compound  symmetry  system  method  result
chalcopyrite magnesium germanium diphosphide  -  under uniaxial strain of +2.4% in the [001] direction  DFT (LDA)  total energy per atom referenced to zero strain 1.563 meV/atom; σ (uniaxial, tension positive) 1.029 GPa
wollastonite (CaSiO3)  P-1  electrons  r2SCAN + SOC  Seebeck coefficient at 900 K and a carrier concentration of 1e+18 cm⁻³ -548 uV/K; Seebeck coefficient at 900 K and a carrier concentration of 1e+19 cm⁻³ -351 uV/K; Seebeck coefficient at 900 K and a carrier concentration of 1e+20 cm⁻³ -167 uV/K